CuLa<sub>2</sub>SiN<sub>4</sub> in P-1
functional: DFT (r2SCAN)
volume: 15.0 Å³ per atom

RbOsNbO6 in Cm
functional: DFT (r2SCAN)
spin-orbit-corrected cohesive energy E<sub>coh</sub>: 5.56 eV per atom

C<sub>16</sub>H<sub>22</sub>CdN<sub>4</sub>O<sub>8</sub> in P-1
functional: r²SCAN+rVV10
C<sub>24</sub>: -6.7 GPa
C<sub>25</sub>: 2.4 GPa
C<sub>26</sub>: 10.0 GPa
C<sub>34</sub>: -2.9 GPa
C<sub>35</sub>: 1.2 GPa
C<sub>36</sub>: 1.7 GPa

NaNiP3O9 in R3
functional: r²SCAN+U
site-projected magnetic moment of Ni: 1.74 μB

Rb<sub>2</sub>LiTiSb<sub>2</sub> (rubidium lithium titanium antimonide) in Ibam
functional: r²SCAN+rVV10
zz component of the Rb electric-field-gradient tensor in its principal axis system: -0.65 ×10²¹ V/m²
Rb-site field-gradient asymmetry parameter: 0.86
Rb quadrupolar coupling constant C<sub>Q</sub> (absolute value): 2.11 MHz
highest NQR transition frequency for Rb: 1.18 MHz
zz component of the Li electric-field-gradient tensor in its principal axis system: 0.087 ×10²¹ V/m²
Li-site field-gradient asymmetry parameter: 0.95

BaSrZn4O6 in C2/m
functional: MACE-MPA-0+D3(BJ) (machine-learned potential)
arithmetic mean of the Voigt and Reuss shear moduli: 57.60 GPa
polycrystalline Young's modulus (Hill): 149.3 GPa
frequency of the highest optical mode at Γ in the computed cell: 525.4 cm^-1
SrZn<sub>2</sub>O<sub>3</sub>–BaZn<sub>2</sub>O<sub>3</sub> mixing energy (Immm endmembers as reference): 9.555 meV/atom
polycrystalline Poisson's ratio ν (Hill average): 0.296
polycrystalline P-wave velocity: 5.684 km s⁻¹

MgMn<sub>3</sub>C (magnesium manganese carbide) in P4mm
functional: DFT (r2SCAN)
relative change in magnetic moment per unit volumetric strain, (dM/M)/(dV/V): 0.79
inverse volume compressibility: 95.7 GPa

tetragonal MoSrO<sub>3</sub>
functional: DFT (PBEsol)
density of states within about 0.4 eV of the Fermi energy: 0.370 states/eV per atom

La<sub>6</sub>Pd<sub>2</sub>C (lanthanum palladium carbide) in P2<sub>1</sub>/c
functional: DFT (r2SCAN)
shear modulus of elasticity: 9.8 GPa
E-modulus: 27.2 GPa
Poisson coefficient: 0.38
density: 6.66 g/cm3
inverse volume compressibility: 38.3 GPa
A^U: 3.8

BaCuF<sub>6</sub> (barium copper fluoride) in R-3m
functional: DFT (r2SCAN)
zz component of the Ba electric-field-gradient tensor in its principal axis system: -3.12 ×10²¹ V/m²
Ba-site field-gradient asymmetry parameter: 0.00
Ba quadrupolar coupling constant C<sub>Q</sub> (absolute value): 17.8 MHz
highest NQR transition frequency for Ba: 8.90 MHz
zz component of the Cu electric-field-gradient tensor in its principal axis system: 0.35 ×10²¹ V/m²
Cu-site field-gradient asymmetry parameter: 0.00

TiBi intermetallic in P4/nmm
functional: r²SCAN+rVV10
unscreened free-electron (Drude) plasma energy: 4.30 eV
lowest bare plasma energy over all polarisations: 1.86 eV
lowest plasmon frequency: 16.39 eV
solar absorptivity of the opaque material: 49 %
visible light transmittance of a 10 nm film: 32 %
width of the photon-energy range with hyperbolic dispersion: 0.16 eV

MgIn<sub>2</sub>Ga<sub>6</sub> intermetallic in P6/mmm
functional: DFT (r2SCAN)
shortest Ga–Ga bond length: 2.72 Å
shortest In–In bond length: 2.91 Å
shortest Mg–Mg bond length: 2.91 Å

Sr<sub>2</sub>Cu<sub>6</sub>Sb<sub>5</sub> (strontium copper antimonide) in I4/mmm
functional: DFT (r2SCAN)
electronic density of states N(E<sub>F</sub>) with SO coupling: 0.22 per eV per atom

Ca<sub>3</sub>Mg<sub>2</sub>Cu<sub>2</sub>P<sub>4</sub> (calcium magnesium copper phosphide) in P-3m1, neutral V<sub>Ca</sub> defect (12-fold site), 33-atom cell
functional: DFT (r2SCAN)
average outward relaxation of the first-neighbor shell around the defect: -0.010 Å
largest displacement magnitude among host-lattice atoms: 0.062 Å

Cd<sub>8</sub>Cu<sub>15</sub>LiSi<sub>8</sub>Se<sub>24</sub>S<sub>8</sub> in P1, (110)-oriented surface
functional: DFT (r2SCAN)
surface energy σ: 0.48 J/m^2

SnHgAg<sub>2</sub>Te<sub>2</sub>S<sub>2</sub> in C2, n-type carriers
functional: HSE06+SOC
S at carrier concentration 1e+18 cm⁻³ and T = 600 K: -297 μV K⁻¹
S at carrier concentration 1e+19 cm⁻³ and T = 600 K: -130 μV K⁻¹
S at carrier concentration 1e+20 cm⁻³ and T = 600 K: -67 μV K⁻¹

Mn6FeRu in Cmmm
functional: DFT (r2SCAN)
number of electrons in occupied 3d states per Mn atom: 5.6
normalized first moment of the occupied Mn 3d projected density of states about E<sub>F</sub>: -3.18 eV
number of electrons in occupied 3d states per Fe atom: 6.8
normalized first moment of the occupied Fe 3d projected density of states about E<sub>F</sub>: -2.33 eV
number of electrons in occupied 4d states per Ru atom: 7.7
normalized first moment of the occupied Ru 4d projected density of states about E<sub>F</sub>: -2.44 eV

Ba<sub>2</sub>CaAl<sub>2</sub>As<sub>4</sub> (barium calcium aluminum arsenide) in C2/m
functional: r²SCAN+rVV10
bulk modulus divided by modulus of rigidity: 1.63
longitudinal elastic wave velocity (v<sub>l</sub>): 4.32 km s⁻¹
transverse sound velocity: 2.51 km s⁻¹
Debye sound velocity v<sub>D</sub>: 2.79 km s⁻¹
T<sub>D</sub>: 278 K
minimum lattice thermal conductivity: 0.58 W m⁻¹ K⁻¹

Mg<sub>6</sub>AlO<sub>8</sub> (magnesium aluminum oxide) in Fm-3m
functional: DFT (r2SCAN)
shear modulus of elasticity: 89.4 GPa
E-modulus: 224 GPa
Poisson coefficient: 0.25
density: 3.43 g/cm3
inverse volume compressibility: 150 GPa
A^U: 0.02

CuWO3F2 in P21/m, (001) surface, ending in half a plane of Cu over 2 F
functional: DFT (r2SCAN)
energy separation of unfilled surface states below the conduction-band bottom: 0.75 eV
azimuthally averaged tensile surface stress: -0.9 N/m

KBa<sub>4</sub>F<sub>10</sub> (potassium barium fluoride) in I4/m
functional: hybrid DFT (HSE06)
calculated band gap in one spin channel: 8.98 eV

Hf<sub>6</sub>ZnBi<sub>2</sub> intermetallic in P-62m
functional: DFT (r2SCAN)
zz component of the Zn electric-field-gradient tensor in its principal axis system: -5.92 ×10²¹ V/m²
Zn-site field-gradient asymmetry parameter: 0.00
Zn quadrupolar coupling constant C<sub>Q</sub> (absolute value): 17.5 MHz
highest NQR transition frequency for Zn: 5.24 MHz
zz component of the Bi electric-field-gradient tensor in its principal axis system: 6.12 ×10²¹ V/m²
Bi-site field-gradient asymmetry parameter: 0.00

Cu<sub>4</sub>Au intermetallic in C2/m
functional: DFT (r2SCAN)
C<sub>11</sub>: 237 GPa
C<sub>12</sub>: 118 GPa
C<sub>13</sub>: 138 GPa
C<sub>22</sub>: 238 GPa
C<sub>23</sub>: 126 GPa
C<sub>33</sub>: 197 GPa

Nb<sub>2</sub>NiSi<sub>2</sub> (niobium nickel silicide) in Immm
functional: hybrid DFT (HSE06)
density of states within about 0.2 eV of the Fermi energy: 0.190 states/eV per atom
arithmetic mean of the Voigt and Reuss shear moduli: 139.0 GPa
polycrystalline Young's modulus (Hill): 344.4 GPa
polycrystalline Poisson's ratio ν (Hill average): 0.239
polycrystalline P-wave velocity: 7.541 km s⁻¹
polycrystalline shear wave velocity: 4.415 km s⁻¹